Simulation summary

Rb3Nb(O2)4 (space group I-42m) | r2SCAN (on a learned potential's structures, which DFT didn't relax again where its forces were small, with any size correction from that potential's own relaxations) (remark: here with no correction for the supercell's size) | Em (H_i, 3D): 0.719 eV
monoclinic ordered Sc0.125Al0.875N (space group Cm) | r²SCAN | elastic shear modulus: 109 GPa | E: 276 GPa